Calculated properties

When orthorhombic LiGeIrO$_4$ in #74 is calculated with DFT (PBEsol), the volume of the unit cell is 301.3 Å³ and the number of formula units Z is 4.

When Sr4CuCoN4 in C2/m, #12 is calculated with DFT (r2SCAN), the volume of the unit cell (20 atoms) is 364.9 Å³.

When tetragonal TaKAs$_2$ in #122 is calculated with DFT (r2SCAN), the volume of the unit cell is 539.0 Å³ and the number of formula units Z is 4.

We ran r2SCAN+U on rhombohedral BaNi$_2$As$_2$O$_8$ in #148 and found that its volume of the unit cell (hexagonal axes, 39 atoms) is 504.7 Å³ and its volume per atom is 12.94 Å³.

When rhombohedral PdPt$_2$Ca$_4$ in #166 is calculated with DFT (PBEsol), the volume of the unit cell (hexagonal axes, Z = 3) is 488.1 Å³.

When orthorhombic PbRh$_2$As in #26 is calculated with hybrid DFT (HSE06), the volume of the unit cell (8 atoms) is 142.6 Å³.

We ran PBE0 on InTe in Fm-3m and found that its volume of the unit cell is 240.3 Å³ and its number of atoms in the cell is 8.

When cubic FeCsO$_2$ is calculated with r2SCAN+U, the volume of the unit cell (Z = 8) is 622.4 Å³.

When rhombohedral AuLiF$_2$ in #166 is calculated with DFT (r2SCAN), the volume of the unit cell (hexagonal axes) is 143.1 Å³, the number of formula units Z is 3 and the volume per atom is 11.93 Å³.

We ran PET-OMAD-S+D3(BJ) (machine-learned potential) on C2HgN2 in I-42d (remark: doubtful: it relaxed to a cell whose proportions differ from the given one's by over 8%) and found that its volume of the unit cell (Z = 8) is 811.4 Å³.

We ran AM05 on tetragonal MoV$_2$Ge$_2$ in #127 and found that its volume of the unit cell is 141.1 Å³ and its number of atoms in the cell is 10.

We ran r2SCAN+rVV10 on rhombohedral PbTl$_6$Br$_8$ in #148 and found that its volume of the unit cell (hexagonal axes, 45 atoms) is 1581 Å³.

When monoclinic Ge$_3$SiTe$_5$ in #14 is calculated with DFT (r2SCAN), the volume of the unit cell (72 atoms) is 2289 Å³.

We ran WC on orthorhombic NbP$_2$ in #71 and found that its volume of the unit cell is 190.9 Å³, its number of atoms in the cell is 12 and its volume per atom is 15.91 Å³.

We ran LAK on tetragonal NiAgYB$_2$C in #119 and found that its volume of the unit cell (12 atoms) is 152.3 Å³.

When cubic PtCuSb in #216 is calculated with DFT (r2SCAN), the volume of the unit cell is 226.2 Å³ and the number of formula units Z is 4.

We ran DFT (r2SCAN) on monoclinic Hg$_2$Ag$_7$Cl$_{11}$ in #12 and found that its volume of the unit cell (Z = 2) is 980.4 Å³ and its volume per atom is 24.51 Å³.

We ran PET-OMat-S (machine-learned potential) on tetragonal La$_3$GeN in #127 and found that its volume of the unit cell is 253.5 Å³ and its number of formula units Z is 2.

When orthorhombic NiPtV in #44 is calculated with DFT (PBEsol), the volume of the unit cell (Z = 2) is 75.89 Å³.

When moganite (SiO$_2$) is calculated with non-SCC DFTB (tight binding), the volume of the unit cell is 452.1 Å³ and the number of formula units Z is 12.

When tetragonal CoTi$_5$ in #123 is calculated with PET-OMat-S (machine-learned potential), the volume of the unit cell is 94.92 Å³ and the number of atoms in the cell is 6.

When monoclinic InAl$_5$As$_6$ in #8 is calculated with GFN1-xTB (tight binding), the volume of the unit cell is 534.3 Å³ and the number of formula units Z is 2.

We ran vdW-DF-cx on perovskite MgKF$_3$ in #221 and found that its volume of the unit cell is 64.65 Å³ and its number of formula units Z is 1.

We ran DFT (r2SCAN) on Zr3Ni3As4 in I-43d and found that its volume of the unit cell is 643.2 Å³, its number of formula units Z is 4 and its volume per atom is 16.08 Å³.